First-principles data

Crystal	Space group	System	Functional	Result
hexagonal Ho5Si3B	P63/mcm	-	r2SCAN	reflectivity at 450 nm 44 %; reflectivity at 550 nm 45 %; reflectivity at 633 nm 46 %; reflectivity at 650 nm 46 %
orthorhombic Pd4Y3Si4	Immm	-	r2SCAN	N(EF) 0.56 per eV per atom
hexagonal ZnTi6Sb2	P-62m	-	r2SCAN	reflectivity at 450 nm 50 %; reflectivity at 550 nm 48 %; reflectivity at 633 nm 55 %; reflectivity at 650 nm 56 %
monoclinic Sn5O6	P21/c	holes in the valence band	HSE06 with spin–orbit coupling	(PF/τ)_max (300 K) 14 ×10¹⁰ W/(m K² s); (PF/τ)_max (600 K) 27 ×10¹⁰ W/(m K² s); (PF/τ)_max (900 K) 35 ×10¹⁰ W/(m K² s)
cubic Ni4LaSr	F-43m	-	PBEsol	bulk modulus 103 GPa
LaGeF	Cmcm	-	r2SCAN	Ge quadrupolar coupling magnitude 40.6 MHz; highest nuclear quadrupole resonance frequency of germanium 6.48 MHz; electric field gradient Vzz at F 0.76 ×10²¹ V/m²; EFG asymmetry parameter η at the F site 0.27
hexagonal-diamond germanium	-	biaxially strained by +2.4% in the (11-20) plane, cell otherwise fixed	vdW-DF3-opt2	computed energy band gap 0.00 eV
tetragonal HfZnCu2S4	I-42m	-	r2SCAN	refractive index for light polarized perpendicular to the c axis 2.707; index of refraction for c-polarized light 2.791
monoclinic Au5SrBa5 (001) surface	C2/m	outermost layer BaAu, subsurface Au and, on the other side, outermost layer Ba, subsurface BaAu	r2SCAN	surface energy γ̄ (mean of top and bottom surfaces) 0.46 J/m²; tensile surface stress averaged over both faces and all in-plane directions 0.2 N/m
tetragonal Mo5W4Nb	P4/mmm	-	r2SCAN	energy width ΔE of the hyperbolic window 0.00 eV; interband ε2 averaged over 800–2500 nm 35
orthorhombic Al5Sb3Te3	Pmm2	-	r2SCAN+rVV10	E_above_hull 7 meV/atom; atomization energy per atom 3.51 eV/atom; ρ 4.36 g cm⁻³; formation energy E_f calculated with spin–orbit coupling (SOC) -0.356 eV/atom
C12H14CoN4O4S2	P-1	-	r2SCAN+rVV10	N 2p electron count per atom (filled states) 3.0; centre of gravity of the occupied N 2p states with respect to the top of the valence band -5.43 eV; H 1s electron count per atom (filled states) 0.5; centre of gravity of the occupied H 1s states with respect to the top of the valence band -7.27 eV; S 3p electron count per atom (filled states) 4.3; centre of gravity of the occupied S 3p states with respect to the top of the valence band -2.47 eV